When La<sub>4</sub>Hg<sub>3</sub>Zn (P4/mmm) (at 8 gigapascals) is calculated with OFR2, the electronic density of states near the Fermi level (within about 0.2 eV) is 0.897 states/eV per atom.